According to revPBE+D3(BJ), 1T-SnSe2 (P-3m1) has a volume of the unit cell of 74.12 Å³ and a number of atoms in the cell of 3.
According to r2SCAN, ScZrN$_2$ (No. 166) has a cell volume (hexagonal axes, 12 atoms) of 140.5 Å³ and a volume per atom of 11.71 Å³.
At the PBEsol level, CSi3 (Pm) shows a cell volume V of 176.3 Å³ and a number of formula units Z of 3.
At the rev-vdW-DF2 level, HgGa2Te2 (R-3m) shows a volume of the conventional unit cell (hexagonal axes) of 489.5 Å³, a number of formula units Z of 3 and a volume per atom of 32.63 Å³.
At the r²SCAN+rVV10 level, K2BaSnSb2 (Pmc21) shows a cell volume V of 449.9 Å³ and a number of formula units Z of 2.
According to r2SCAN, Ta$_3$SiC (No. 63) has a unit cell volume of 283.2 Å³ and a number of formula units Z of 4.
According to rigid-ion Morse (force field), geikielite (MgTiO$_3$) (No. 148) has a cell volume (hexagonal axes, Z = 6) of 317.0 Å³.
At the rVV10 level, AuCu$_2$In (No. 156) shows a conventional cell volume of 68.77 Å³ and a number of atoms in the cell of 4.
At the r2SCAN level, CoZr$_3$S$_6$ (No. 8) shows a unit cell volume (20 atoms) of 411.0 Å³ and a volume per atom of 20.55 Å³.
According to LDA, Na$_2$ZnSnSe$_4$ (No. 121) has a cell volume of 357.6 Å³, a number of formula units Z of 2 and a volume per atom of 22.35 Å³.
At the LDA level, Ni$_2$SbTe$_2$ (No. 194) shows a unit cell volume of 199.7 Å³ and a number of formula units Z of 2.
According to SevenNet-l3i5 (machine-learned potential), HfZr2SnO8 (P-1) has a unit cell volume (12 atoms) of 156.1 Å³.
At the PBE level, Mg$_4$Bi$_2$O$_9$ (No. 165) shows a unit cell volume of 357.9 Å³ and a number of formula units Z of 2.
At the revPBE level, stephanite (Ag$_5$SbS$_4$) (remark: it relaxed far from the starting structure) shows a unit cell volume (Z = 4) of 982.8 Å³.
According to r²SCAN+U, Sr$_2$MnNbO$_6$ (No. 62) has a unit-cell volume of 503.6 Å³, a number of formula units Z of 4 and a volume per atom of 12.59 Å³.
According to r²SCAN+U, Ca$_2$InMoO$_6$ (No. 14) has a volume of the conventional unit cell of 247.4 Å³ and a number of formula units Z of 2.